Crystal	Space group	Method	Result
Al₃As₃In₂P₂	Imm2	PBEsol	conventional cell volume 476.5 Å³; number of atoms in the cell 20; volume per atom 23.82 Å³
NiRhAl2	I-4m2	r2SCAN	conventional cell volume 102.5 Å³; number of formula units Z 2
AsCd₂Ge₂P₃	C2	r2SCAN	conventional cell volume 369.9 Å³; number of formula units Z 2
Pb₂S₂SeZn	P3m1	PET-MAD-S 1.6 (machine-learned potential)	conventional cell volume 145.5 Å³; number of formula units Z 1
anatase-type NOTa	-	PET-OMat-S (machine-learned potential)	conventional cell volume (12 atoms) 159.4 Å³; volume per atom 13.28 Å³
Br₃InK	P3̄	r2SCAN+rVV10	conventional cell volume (Z = 4) 667.2 Å³
In₂MnNi₄Sc	R3̄m	PBE	conventional cell volume (hexagonal axes) 353.3 Å³; number of formula units Z 3; volume per atom 14.72 Å³
AgPH2S	P21/c	r2SCAN	conventional cell volume (20 atoms) 312.8 Å³
PdAuAgSn2	P3m1	PBEsol	conventional cell volume (5 atoms) 100.5 Å³; volume per atom 20.10 Å³
As₄La₃Pt₃	I4̄3d	r2SCAN	conventional cell volume 904.1 Å³; number of formula units Z 4
CdNi₄Yb	F4̄3m	PBEsol	conventional cell volume (Z = 4) 327.3 Å³
zinc-blende cadmium(II) selenide	-	WC	conventional cell volume 227.3 Å³; number of formula units Z 4
AlBN₂	Pmc2₁	r2SCAN	conventional cell volume 64.34 Å³; number of atoms in the cell 8
C20H24Cl2N8Ru	I4	r2SCAN+rVV10	conventional cell volume (110 atoms) 1092 Å³
C24H10F10Hg	P-1	r2SCAN+rVV10	conventional cell volume 483.3 Å³; number of formula units Z 1
F₆KSnTl	P3m1	AM05	conventional cell volume 153.4 Å³; number of formula units Z 1; volume per atom 17.05 Å³
GeMn₃V₂	P3̄m1	r2SCAN	conventional cell volume 81.60 Å³; number of formula units Z 1
La2AgAu6	P-3m1	r2SCAN	conventional cell volume (Z = 1) 200.4 Å³; volume per atom 22.27 Å³
Ge₃Ta₅	I4/mcm	rVV10	conventional cell volume (Z = 4) 546.9 Å³; volume per atom 17.09 Å³
AsLa₄Sb₂Te	P2/m	r2SCAN+rVV10	conventional cell volume 264.9 Å³; number of atoms in the cell 8
BaCs₂Te₄Zn₂	C2/m	SevenNet-0+D3(BJ) (machine-learned potential)	conventional cell volume 681.6 Å³; number of formula units Z 2
wurtzite SiGe	P63mc	r2SCAN	conventional cell volume 85.20 Å³; number of formula units Z 2
Cd2Zn3O5	Cm	PBEsol	conventional cell volume 268.0 Å³; number of formula units Z 2
Ir₂Si₂Th	I4/mmm	PBEsol	conventional cell volume 168.4 Å³; number of formula units Z 2